At the DFT (r2SCAN) level, Pd$_{6}$Co$_{2}$B [P-3m1, #164] shows a volume of the conventional unit cell of 124.4 Å³ and a number of formula units Z of 1.
According to r2SCAN+rVV10, C12H11ClN2O8 [C2/c] has a volume of the conventional unit cell (Z = 4) of 1340 Å³ and a volume per atom of 9.850 Å³.
At the optB88-vdW level, HfCa$_{6}$Se$_{8}$ [Fm-3m, #225] shows a volume of the conventional unit cell of 1628 Å³ and a number of atoms in the cell of 60.
At the SevenNet-l3i5 (machine-learned potential) level, Pd4GePb [P-6m2] shows a volume of the conventional unit cell (6 atoms) of 101.7 Å³ and a volume per atom of 16.95 Å³.
At the hybrid DFT (HSE06) level, Sc4PtAg3 [P4/mmm] shows a volume of the conventional unit cell of 156.6 Å³, a number of formula units Z of 1 and a volume per atom of 19.58 Å³.
At the optB86b-vdW level, AlIrVLi [F-43m, #216] shows a volume of the conventional unit cell of 211.7 Å³, a number of atoms in the cell of 16 and a volume per atom of 13.23 Å³.
At the GFN1-xTB (tight binding) level, GeC [P3m1, #156] (remark: doubtful: it relaxed to a cell whose proportions differ from the given one's by over 8%) shows a volume of the conventional unit cell (6 atoms) of 79.18 Å³ and a volume per atom of 13.20 Å³.
According to DFT (r2SCAN), TiHfPb$_{2}$O$_{6}$ [Pmm2, #25] has a volume of the conventional unit cell of 136.0 Å³ and a number of atoms in the cell of 10.
At the DFT (r2SCAN) level, In$_{2}$Hf$_{3}$ [R-3m, #166] shows a volume of the conventional unit cell (hexagonal axes, Z = 3) of 323.8 Å³ and a volume per atom of 21.59 Å³.
At the r2SCAN+D4 level, HgRb$_{2}$O$_{2}$ [I4/mmm, #139] shows a volume of the conventional unit cell of 240.7 Å³, a number of formula units Z of 2 and a volume per atom of 24.07 Å³.
At the SevenNet-0 (machine-learned potential) level, YCaSeS [R3m, #160] shows a volume of the conventional unit cell (hexagonal axes) of 283.1 Å³, a number of formula units Z of 3 and a volume per atom of 23.59 Å³.
At the r2SCAN+rVV10 level, Hf$_{4}$GeN$_{3}$ [P6$_{3}$/mmc, #194] shows a volume of the conventional unit cell of 212.3 Å³ and a number of formula units Z of 2.
At the PET-OMat-S (machine-learned potential) level, Fe6IrAl [R-3m] shows a volume of the conventional unit cell (hexagonal axes, 24 atoms) of 294.5 Å³.
At the PET-OMAD-S (machine-learned potential) level, Zr$_{4}$Te$_{5}$S [C2/m, #12] shows a volume of the conventional unit cell (20 atoms) of 507.1 Å³.
According to MACE-MPA-0 (machine-learned potential), InRuMg$_{2}$ [P6$_{3}$/mmc, #194] has a volume of the conventional unit cell (8 atoms) of 159.3 Å³.
At the GFN1-xTB (tight binding) level, AlB$_{3}$N$_{4}$ [Amm2, #38] shows a volume of the conventional unit cell of 122.3 Å³, a number of atoms in the cell of 16 and a volume per atom of 7.644 Å³.
According to hybrid DFT (HSE06), PbBa$_{4}$P [P4/mmm, #123] has a volume of the conventional unit cell of 262.2 Å³ and a number of formula units Z of 1.
According to PET-OMat-S+D3(BJ) (machine-learned potential), Al$_{2}$In$_{4}$As$_{5}$Sb [P1, #1] has a volume of the conventional unit cell of 329.6 Å³, a number of atoms in the cell of 12 and a volume per atom of 27.47 Å³.
According to SevenNet-0 (machine-learned potential), ScO$_{2}$ [C2/m, #12] has a volume of the conventional unit cell (Z = 4) of 131.0 Å³ and a volume per atom of 10.92 Å³.
According to DFT (r2SCAN), InBe$_{2}$Si$_{2}$N$_{5}$ [R-3m, #166] has a volume of the conventional unit cell (hexagonal axes) of 282.6 Å³ and a number of formula units Z of 3.
According to DFT (r2SCAN), CuCo4InTe8 [F-43m] has a volume of the conventional unit cell of 1329 Å³, a number of atoms in the cell of 56 and a volume per atom of 23.74 Å³.
According to PBE+D3(BJ), InB$_{5}$N$_{5}$P [P3m1, #156] has a volume of the conventional unit cell of 118.5 Å³, a number of atoms in the cell of 12 and a volume per atom of 9.877 Å³.
According to DFT (PBE), Ca7Mn4Ga4Sn9 [P4/m] has a volume of the conventional unit cell (24 atoms) of 584.2 Å³.
According to DFT (PBE), SnRh$_{2}$Sc [Fm-3m, #225] has a volume of the conventional unit cell of 268.5 Å³ and a number of formula units Z of 4.
At the rVV10 level, VO$_{2}$ [P6$_{3}$mc, #186] shows a volume of the conventional unit cell of 66.13 Å³ and a number of formula units Z of 2.
At the PET-OMAD-S (machine-learned potential) level, InZn$_{4}$Pt$_{2}$Si [P-6m2, #187] shows a volume of the conventional unit cell (Z = 1) of 129.1 Å³ and a volume per atom of 16.14 Å³.
According to MACE-MPA-0 (machine-learned potential), GaCa$_{2}$LiO$_{4}$ [P4/mmm, #123] has a volume of the conventional unit cell of 99.19 Å³ and a number of formula units Z of 1.
At the DFT (r2SCAN) level, Zn$_{4}$Ag [Immm, #71] shows a volume of the conventional unit cell (10 atoms) of 148.4 Å³.
At the DFT (PBEsol) level, Ni$_{3}$PtSi$_{4}$ [Pm, #6] shows a volume of the conventional unit cell (8 atoms) of 100.8 Å³ and a volume per atom of 12.60 Å³.
According to hybrid DFT (HSE06), V6PdSn [P3] has a volume of the conventional unit cell of 339.2 Å³ and a number of atoms in the cell of 24.
At the DFT (r2SCAN) level, AlLaS$_{3}$ [Pna2$_{1}$, #33] shows a volume of the conventional unit cell of 1402 Å³ and a number of formula units Z of 12.
According to DFT (r2SCAN), Au$_{2}$Ti [I4/mmm, #139] has a volume of the conventional unit cell (6 atoms) of 101.2 Å³.